formula & space group & method & density [g/cm3] & DOS at the Fermi level [per eV per atom] \\
\hline
SrNi$_2$GeP & P4/nmm & PBEsol & 6.31 & 0.67 \\